First-principles data

When CoHf$_{2}$As$_{2}$ (space group P6$_{3}$/mmc) is calculated with DFT (r2SCAN), the energy above hull is 84 meV/atom, the cohesive energy is 5.51 eV/atom, the states at Fermi level is 0.26 per eV per atom, the unenhanced Sommerfeld coefficient is 3.10 mJ/(mol K²), the density is 11.11 g/cm³ and the formation energy with spin-orbit coupling is -0.865 eV/atom.
When CdMg$_{3}$O$_{4}$ (space group Pmn2$_{1}$) is calculated with DFT (r2SCAN), the volume at 300 K is 12.93 Å³/atom, the density at 300 K is 4.00 g/cm³, the static bulk modulus is 120 GPa, the bulk modulus at 0 K is 116 GPa, the bulk modulus at 300 K is 116 GPa and the heat capacity at constant pressure at 300 K is 152.8 J/(mol K).
We ran DFT (r2SCAN) on AlAu$_{3}$Mg$_{2}$ (space group Cmmm) and found that its energy above hull is 26 meV/atom, its cohesive energy is 3.41 eV/atom, its states at Fermi level is 0.26 per eV per atom, its unenhanced Sommerfeld coefficient is 3.66 mJ/(mol K²), its density is 10.85 g/cm³ and its formation energy with spin-orbit coupling is -0.548 eV/atom.
We ran DFT (r2SCAN) on YMg2Pt9 (space group P4/mmm) and found that its energy above hull is 10 meV/atom, its cohesive energy is 5.65 eV/atom, its states at Fermi level is 0.80 per eV per atom, its unenhanced Sommerfeld coefficient is 22.7 mJ/(mol K²), its density is 16.53 g/cm³ and its formation energy with spin-orbit coupling is -0.723 eV/atom.